Calculated properties

NaB3O5 [I-42d] was studied in r2SCAN+rVV10, where its calculated least direct gap equals 5.61 eV. Within r2SCAN+rVV10, KSc(CO3)2 [R-3] is found to have a calculated least direct gap of 4.33 eV. Within HSE06 hybrid DFT, Tl2Zn3Se2S2 [P-4m2] is found to have a calculated least direct gap of 1.82 eV. Within HSE06 hybrid DFT, CsTbCdTe3 [Cmcm] (remark: 4f levels left out) is found to have a calculated least direct gap of 2.28 eV. Within r2SCAN+U, Mg4Co2SiO8 [I4/mmm] is found to have a calculated least direct gap of 3.40 eV. SrSnGeSe3S [P21/m] was studied in r2SCAN+rVV10, where its calculated least direct gap equals 1.48 eV. Within HSE06 hybrid DFT, CsSbF6 [R-3] is found to have a calculated least direct gap of 7.88 eV and a density of 3.85 g/cm³. Within HSE06 hybrid DFT, RaBa2Br6 [P-62m] is found to have a calculated least direct gap of 4.97 eV. Within HSE06 hybrid DFT, Li4BeN2 [R-3m] is found to have a calculated least direct gap of 3.65 eV, a density of 1.68 g/cm³ and an energy above competing phases of -6 meV/atom. CdCN2 [R3m] was studied in r2SCAN meta-GGA, where its calculated least direct gap equals 2.41 eV. LiBe2BO4 [Pc] was studied in HSE06 hybrid DFT, where its calculated least direct gap equals 9.29 eV. CsInZr2O6 [C2/m] was studied in HSE06 hybrid DFT, where its calculated least direct gap equals 5.65 eV.